Np2O6Pu (Immm) by DFT-r2SCAN => sizes of spin moments (with spin-orbit coupling, Np) 2.52 μB, sizes of spin moments (with spin-orbit coupling, Pu) 3.52 μB
MoS3TaTe (Pm), neutral vacant Ta site (4-fold site), 24-atom cell by r2SCAN+D3(BJ) => density of states within about 0.4 eV of the Fermi level 0.225 states/eV per atom
AcRbS4Ti (P2_1/m) by r2SCAN+rVV10 shifted to the HSE06 gap => onset of direct absorption at 1 per μm 3.45 eV, calculated onset above band gap 0.22 eV, onset of direct absorption at 10 per μm 3.66 eV, direct absorption at 589 nm 0.00 per μm, efficiency of an ideal solar cell 0.5 μm thick by direct absorption 1.4 %
B4LaMo3O12 (R32) by r2SCAN+U shifted to the HSE06 gap => refractive index at long wavelengths 1.94, electronic permittivity 3.78, refractive index at 589 nm 1.98, birefringence at long wavelengths 0.074, birefringence at 589 nm 0.080, Abbe number 33
Ti3Ag (Pm-3m) by MACE-MPA-0 (machine-learned potential) (remark: without LO-TO splitting) => top optical phonon 192 cm-1
Lu2Ge2O7 (C2/m) by DFT-HSE06 => calculated band gap 5.7 eV
AsIn4NP2 (Pm) by PET-MAD-S 1.6 (machine-learned potential) => bulk modulus 73 GPa
copper(II) tetrachlorogallate (P2_1/c) by r2SCAN+U+rVV10 => field gradient Vzz (Cu) -16.0 ×10²¹ V/m², field gradient's asymmetry (Cu) 0.01, quadrupole coupling size (Cu) 85.2 MHz, highest NQR line (Cu) 42.6 MHz, field gradient Vzz (Ga) 7.35 ×10²¹ V/m², field gradient's asymmetry (Ga) 0.90
hcp Er (0001)/trigonal SrMg2N2 (0001) interface by r2SCAN+rVV10 (remark: this method failed a lab check: work of separation) => work of separation 1.57 J/m²
In2S3Te2 (C2/m) by r2SCAN+D3(BJ) (remark: doubtful: the cell and its end members may not have kept one structure) => energy of mixing from In2Te5 and In2S5 in the C2/m structure -25.89 meV/atom
cubic BaO (100) on top of tetragonal ZnGeAs2 (110), fit 2 by r2SCAN+rVV10 with HSE06 band edges => valence offset (film less substrate) -0.0485 eV, conduction offset (film less substrate) 2.16 eV
Br6InPaTl (P-31c) by r2SCAN+rVV10 => field gradient Vzz (Tl) 5.08 ×10²¹ V/m², field gradient's asymmetry (Tl) 0.00, field gradient Vzz (In) 1.72 ×10²¹ V/m², field gradient's asymmetry (In) 0.00, quadrupole coupling size (In) 32.2 MHz, highest NQR line (In) 5.36 MHz
Co3F12Mn (P-1) by r2SCAN+U (remark: the magnetic order is undecided) => largest atomic moment 3.11 μB, magnetisation 0.37 T, lead of parallel spins over the best other order -60 meV per magnetic atom
BiMg2N (R-3m) by DFT-PBEsol => lowest optical phonon at the zone centre (negative if imaginary) 44.88 cm⁻¹
CoHfRhZr (F-43m) by DFT-r2SCAN => log moment slope with log volume 1.40, hydrostatic bulk modulus 160 GPa
C10H20N4O4S (P-1) by r2SCAN+rVV10 => elastic constant (C24) 21.6 GPa, elastic constant (C25) -13.4 GPa, elastic constant (C26) -15.9 GPa, elastic constant (C34) 34.1 GPa, elastic constant (C35) -21.6 GPa, elastic constant (C36) -16.5 GPa
AtIn (Fm-3m) by DFT-HSE06 => calculated band gap 1.3 eV
HfO6Te2 (P2_1/c) by G0W0 with spin-orbit coupling => calculated band gap 5.2 eV
HfNbBC (Cmcm), (111) surface by DFT-r2SCAN => work function 3.9 eV
S4Ta (C2/c), n-type conduction by r2SCAN+SOC (remark: The undoped crystal's own electrons and holes change the coefficient by 10 μV/K or more up to 10¹⁸ per cm³ at 600 K and up to 10¹⁹ at 900 K, and the second set's often at heavier doping and lower temperature too. Those values hang on the gap, and on giving electrons and holes the same relaxation time. r2SCAN usually makes a gap too narrow. HSE06 gives these bands a gap of 1.29 eV) => Seebeck coefficient at 900 K (doping 1e+18 per cm³) -46 μV/K, Seebeck coefficient at 900 K (doping 1e+19 per cm³) -322 μV/K, Seebeck coefficient at 900 K (doping 1e+20 per cm³) -292 μV/K, Seebeck coefficient at 900 K (doping 1e+21 per cm³) -120 μV/K
K2Cu2NpSe4 (C2/m) by r2SCAN+rVV10 shifted to the HSE06 gap => refractive index at 589 nm (perpendicular to the ab plane) 2.50, refractive index at 589 nm (along b) 3.02, refractive index at 589 nm (along a) 3.34
F5Fe6O7 (Pm) by r2SCAN+U => mean Bader charge (Fe) 1.99 e, mean Bader charge (O) -1.15 e, mean Bader charge (F) -0.78 e
Hg3MgS2Te2 (Amm2) by DFT-HSE06 => volume 30 Å³/atom
IrO9V3 (C2/c) by r2SCAN+U => mean electron mass 2.70 m_e